Calculated properties

| Crystal | Symmetry | System | Method | Remark | Result |
|---|---|---|---|---|---|
| ScTi₄N₆ | Cmcm | - | r²SCAN | - | bulk modulus K 245 GPa |
| rhombohedral KTbS₂(101̄4) on tetragonal Cu₂ZnSiTe₄(001) | - | - | r2SCAN+rVV10 | - | work of interfacial separation 0.69 J/m^2; minimum interfacial distance 2.25 Å; interface dipole Δ -1.01 eV |
| monoclinic HfO₂ | P2₁/c | substitutional Y impurity at the Hf site | HSE06 | - | M_tot (q = 0) 1 Bohr magnetons; M_tot (q = -1) 0 Bohr magnetons |
| ordered Ge₀.₇₅Sn₀.₂₅ | P3̄m1 | - | GGA-PBEsol | metallic, and in good metals electrons carry most of the heat; the lattice part leaves out scattering by electrons, so may be too high | lowest optical phonon frequency at Γ (imaginary shown as negative) 35.76 cm-1; lattice thermal conductivity (κxx + κyy + κzz)/3 at 300 K 18.00 W m-1 K-1; 300 K lattice thermal conductivity (LTC) transverse to the c axis 20.06 W m-1 K-1; lattice thermal conductivity parallel to c (300 K) 13.87 W m-1 K-1; mean phonon thermal conductivity κph at 300 K, excluding phonon-isotope scattering 19.47 W m-1 K-1 |
| HfSiO4 | I41/amd | Ti on Hf's site next to a vacancy of O | r²SCAN | - | complex binding energy ((Ti_Hf-V_O)[2+] formed from Ti_Hf[0] + V_O[2+], energy cost of separating the pair) 0.42 eV; complex binding energy ((Ti_Hf-V_O)[+] formed from Ti_Hf[0] + V_O[+], energy cost of separating the pair) 0.55 eV; complex binding energy ((Ti_Hf-V_O)[0] formed from Ti_Hf[0] + V_O[0], energy cost of separating the pair) 0.42 eV; complex binding energy ((Ti_Hf-V_O)[−] formed from Ti_Hf[−] + V_O[0], energy cost of separating the pair) 0.31 eV; complex binding energy ((Ti_Hf-V_O)[2−] formed from Ti_Hf[2−] + V_O[0], energy cost of separating the pair) 1.04 eV |
| Li₂MgGeO₄ | Pmn2₁ | at 600 K | r²SCAN | - | median heat-carrier speed in the most thermally conductive direction 2.9 km s⁻¹; median relaxation time of heat-carrying phonons along the highest-κ direction 5.4 ps |
| Na6CrCl8 | I4/mmm | - | r2SCAN + SOC | - | orbital moment of Cr for c-axis magnetisation -0.030 Bohr magnetons |
| orthorhombic Sr₂Nb₂O₇(010) on cubic RbH(100) | - | - | r2SCAN+rVV10 | - | work of interfacial separation 0.381 J/m^2; minimum interfacial distance 2.51 Å; interface dipole Δ 0.909 eV |
| Nd₃MnAlS₇ | P6₃ | at 300 K | r²SCAN | - | κL along a in a single 100 nm grain 1.1 W m-1 K-1; κL ∥ b (within one 100 nm grain) 1.1 W m-1 K-1; intragranular κ_lat along the c axis (grain size 100 nm) 1.7 W m-1 K-1 |
| TiGa₂ | Cmmm | - | r²SCAN | - | average net Bader charge per Ti atom 1.14 e; average net Bader charge per Ga atom -0.57 e |
| Tl2Zn2CrSe4 | C2/m | - | r2SCAN+rVV10 | - | size of the spin moment per chromium atom with spin-orbit interaction included 3.56 Bohr magnetons |
| ordered HgTe₀.₂₅Se₀.₅S₀.₂₅ | I4̄2m | - | r2SCAN + SOC | The undoped crystal's own electrons and holes change the coefficient by 10 μV/K or more up to 10¹⁹ per cm³ at 300 K, up to 10²⁰ at 600 K and up to 10²⁰ at 900 K, and the second set's often at heavier doping and lower temperature too. Those values, of which some even have their sign reversed, hang on the gap, and on giving electrons and holes the same relaxation time. r2SCAN usually makes a gap too narrow. HSE06 gives these bands a gap of 0.03 eV | Seebeck coefficient S (undoped, DOS scattering, 300 K) -110 uV/K; Seebeck coefficient S (undoped, DOS scattering, 600 K) -87 uV/K; Seebeck coefficient S (undoped, DOS scattering, 900 K) -75 uV/K |
| C₃H₉Cl₃GaOP | Cc | - | r2SCAN+rVV10 and r2SCAN | - | elastic constant C44 5.7 GPa; elastic constant C55 10.7 GPa; elastic constant C66 2.6 GPa; elastic constant C15 -4.0 GPa; elastic constant C25 2.2 GPa; elastic constant C35 -4.6 GPa |
| Ba₂GeSe₄ | Ama2 | -1.6% biaxial strain in the (001) plane | WC | - | computed band gap 1.75 eV |
| Y6Au2Se | P21/c | - | r²SCAN | - | average net Bader charge per Y atom 1.21 e; average net Bader charge per Au atom -2.77 e; average net Bader charge per Se atom -1.70 e |
| LiMn(SO₄)(OH) | P2₁/c | - | r2SCAN+U | - | maximum local spin magnetic moment μ_spin within a sphere 4.23 Bohr magnetons; average spin splitting in the highest 1 eV of occupied states 0.017 eV; average spin splitting within 1 eV above the conduction band minimum 0.008 eV; energy difference E_non-AM − EAM between the most stable non-altermagnetic and altermagnetic orders 0.0 meV per magnetic atom |